DFT results

[r2SCAN+rVV10] BaPuO2(TeO3)2 (space group C2/m): computed Eg = 1.4 eV
[r2SCANh] YAl2GaN4 (space group Pmm2): computed Eg = 3.0 eV
[r2SCAN+D3(BJ)] rhombohedral CuLaO2 (space group R-3m, rhombohedral): computed Eg = 1.7 eV
[HSE06] tetragonal Ba5Bi2OSe (space group P4/mmm, tetragonal): computed Eg = 1.0 eV
[HSE06] KGd2CuS4 (space group Cmcm): computed Eg = 1.9 eV
[r2SCAN+rVV10] monoclinic Na2BiPuSe4 (space group P2/m, monoclinic): computed Eg = 0.7 eV
[HSE06] hexagonal BaMo3Se3 (space group P6_3/m, hexagonal): computed Eg = 0.0 eV
[r2SCAN] NaSr5Zn6O12 (space group Pm): computed Eg = 0.0 eV
[PBE0] trigonal In3GaPAs3 (space group P3m1, trigonal), +1.5% biaxial strain in the (0001) plane, other dimensions held: computed Eg = 1.0 eV
[M08-HX] PtS (space group P42/mmc), -1.6% biaxial strain in the (110) plane: computed Eg = 4.2 eV [observed: unstrained PtS (P42/mmc): band gap = 0.64 eV (thermal gap)]
[HSE06] monoclinic K2TiHF7 (space group P2_1/m, monoclinic): computed Eg = 7.2 eV
[HSE06] monoclinic MgTiO(BO3) (space group P2_1/c, monoclinic): computed Eg = 2.9 eV
[r2SCAN] orthorhombic Ba4Nb14O23 (space group Cmmm, orthorhombic): computed Eg = 0.0 eV
[HISS] trigonal Rb2AgRhH6 (space group P-3m1, trigonal): computed Eg = 3.8 eV
[r2SCAN+SOC] Ta5Au (space group Cmmm), (100) surface, 3.4 Å film: computed Eg = 0.0 eV
[HSE06] monoclinic LiGeVO5 (space group P2_1/m, monoclinic): computed Eg = 3.9 eV